DFT results

Calculations on CdN₃ (P2₁/c, no. 14) with rev-vdW-DF2 yield a unit cell volume (Z = 4) of 242.5 Å³.

With SevenNet-0 (machine-learned potential), we obtain for Mg2PdH4 (I4/mmm) a unit-cell volume (Z = 2) of 125.7 Å³.

Calculations on Ir₆GdB₃ (Pm, no. 6) with r²SCAN yield a unit cell volume (10 atoms) of 134.6 Å³.

Calculations on magnesium hydride (MgH₂) (Pa3̄, no. 205) with r²SCAN yield a unit-cell volume of 108.8 Å³ and a number of atoms in the cell of 12.

With r2SCAN+rVV10, we obtain for dicopper oxide (Cu₂O) (Cmcm, no. 63) a unit cell volume of 153.3 Å³ and a number of atoms in the cell of 12.

With r2SCAN+rVV10, we obtain for PbTl₂SiTe₄ (I4̄2m, no. 121) a cell volume V (Z = 2) of 529.3 Å³.

With GGA-PBEsol, we obtain for vacancy-ordered double perovskite cesium zirconium bromide a volume of the conventional unit cell (36 atoms) of 1259 Å³ and a volume per atom of 34.96 Å³.

Calculations on ZnSr₃N₂O (P4/mmm, no. 123) with WC yield a volume of the unit cell of 126.4 Å³ and a number of formula units Z of 1.

Calculations on Sr₄Zn₂SbAsBi₂ (Cm, no. 8) with GGA-PBEsol yield a volume of the conventional unit cell of 623.5 Å³ and a number of formula units Z of 2.

With r2SCAN+rVV10, we obtain for Tl₃BSeS₂ (P2₁/m, no. 11) a conventional cell volume of 356.3 Å³ and a number of formula units Z of 2.

Calculations on ordered Hg₀.₄Zn₀.₆S₀.₂Se₀.₈ (R3m, no. 160) with GGA-PBEsol yield a unit cell volume (hexagonal axes, 30 atoms) of 724.4 Å³.

Calculations on Mo₂NbN₃ (P3̄m1, no. 164) with PET-MAD-S 1.6 (machine-learned potential) yield a unit cell volume (12 atoms) of 123.4 Å³.

Calculations on TiNbBi (P4/nmm) with SevenNet-0 (machine-learned potential) yield a conventional cell volume of 121.3 Å³, a number of formula units Z of 2 and a volume per atom of 20.22 Å³.

Calculations on HfTa3Pd2Si4 (Cm) with r²SCAN yield a conventional cell volume of 306.6 Å³ and a number of atoms in the cell of 20.

With r²SCAN, we obtain for Mg5Pt2 (C2/c) a unit cell volume of 527.8 Å³, a number of formula units Z of 4 and a volume per atom of 18.85 Å³.

With r2SCAN+D3(BJ), we obtain for AlB₇P₈ (Pmm2, no. 25) a unit cell volume of 270.7 Å³ and a number of formula units Z of 1.

With GGA-PBEsol, we obtain for PbAs₂O₆ (P3̄1m, no. 162) a unit cell volume (Z = 1) of 115.1 Å³.

Calculations on AuIn3As2S2 (P-4m2) with vdW-DF-C09 yield a unit cell volume (Z = 1) of 212.3 Å³.

Calculations on WCu3 (Pm-3m) with SCAN yield a unit cell volume of 50.73 Å³ and a number of atoms in the cell of 4.

With r²SCAN, we obtain for Si₃₇C₃₅ (P3m1, no. 156) a conventional cell volume (Z = 1) of 760.3 Å³.

With SevenNet-l3i5 (machine-learned potential), we obtain for ordered Hf₀.₅Zr₀.₅O₂ (P2₁/c, no. 14) a unit cell volume of 156.3 Å³, a number of atoms in the cell of 12 and a volume per atom of 13.03 Å³.

Calculations on IrBi₂Te₅ (R3̄m, no. 166) with r2SCAN+rVV10 yield a cell volume V (hexagonal axes, 24 atoms) of 721.7 Å³.

With PET-MAD-S 1.6 (machine-learned potential), we obtain for Sc8Fe3RuPd4 (I4/mmm) a unit cell volume (32 atoms) of 525.6 Å³.

With r²SCAN, we obtain for Bi2SeS2 (P3m1) a cell volume (5 atoms) of 142.8 Å³.